Simulation summary

CoNiAsP [Pmm2] / DFT (PBEsol) / N(E) within ~0.4 eV of E$_F$: 0.584 states/eV per atom
hexagonal EuGe$_2$ [P6/mmm] / DFT-LDA (remark: doubtful) / N(E) within ~0.4 eV of E$_F$: 1.077 states/eV per atom / spin polarization ratio near the Fermi energy: 62.25 %
rhombohedral LaCo$_2$Ge [R$\bar{3}$m] / PW91 / N(E) within ~0.4 eV of E$_F$: 0.941 states/eV per atom
RuIrCo [P3m1] / AM05 / N(E) within ~0.4 eV of E$_F$: 1.214 states/eV per atom / maximum local spin moment: 1.314 Bohr magnetons